Crystal  Space group  Functional  Result
Hf2CN  P4/mmm  PBEsol  cell volume V (4 atoms) 47.04 Å³; volume per atom 11.76 Å³
Pb2ZrSnO6  I4mm  PBE  unit-cell volume 291.3 Å³; number of atoms in the cell 20
RuB  P-6m2  PBE  cell volume (Z = 1) 20.34 Å³; volume per atom 10.17 Å³
Lu2HfN3  P-3m1  PBEsol  unit-cell volume 74.02 Å³; number of atoms in the cell 6
CeRuBiO  P4/nmm  MACE-MPA-0 (machine-learned potential)  conventional cell volume (Z = 2) 155.6 Å³
TiNb4  C2/m  HSEsol  conventional cell volume 172.9 Å³; number of atoms in the cell 10
BaPbAsI  Pmm2  PBEsol  cell volume 191.6 Å³; number of atoms in the cell 4
K2Ni(CO3)2  R-3m  r2SCAN  unit cell volume (hexagonal axes, 33 atoms) 389.7 Å³; volume per atom 11.81 Å³
TaZrSTe3  P3m1  r2SCAN+rVV10  conventional cell volume 160.5 Å³; number of formula units Z 1
Rb2Tl4O7  P-31m  r2SCAN+rVV10  volume of the unit cell (Z = 1) 220.2 Å³
BaPbGe2O6  P4/mmm  PBE  cell volume (10 atoms) 122.3 Å³
Sr2LaTaO6  R-3  PBEsol  conventional cell volume (hexagonal axes, Z = 3) 452.2 Å³
CaSrTa2O6  P4/mmm  PBE  unit cell volume 130.5 Å³; number of atoms in the cell 10; volume per atom 13.05 Å³
Ga2NbO5  P21/m  r2SCAN  conventional cell volume (16 atoms) 187.0 Å³
Sr2ZrNbO6  P4/mmm  MACE-MPA-0 (machine-learned potential)  unit cell volume 141.9 Å³; number of formula units Z 1; volume per atom 14.19 Å³
Mn3Ga  Pm-3m  PBEsol  volume of the conventional unit cell (4 atoms) 45.94 Å³
TiAgZn  P-6m2  LAK  unit cell volume 50.83 Å³; number of atoms in the cell 3
ZrB4  P4/mbm  r2SCAN  unit cell volume 187.4 Å³; number of atoms in the cell 20
CuCdGaS3  Cm  PBEsol  volume of the conventional unit cell 242.8 Å³; number of formula units Z 2
KNa2VO4  I-42m  PBEsol  volume of the unit cell 239.2 Å³; number of formula units Z 2
Ti2GaN  P63/mmc  r2SCAN  volume of the conventional unit cell 103.1 Å³; number of atoms in the cell 8
Pd12InSn2  I4/m  PET-OMAD-S (machine-learned potential)  conventional cell volume (30 atoms) 461.9 Å³
Cd15MnSi16N32  P1  r2SCAN  cell volume V (Z = 1) 754.6 Å³; volume per atom 11.79 Å³
YAg3  I4/mmm  r2SCAN  unit cell volume (8 atoms) 161.1 Å³; volume per atom 20.14 Å³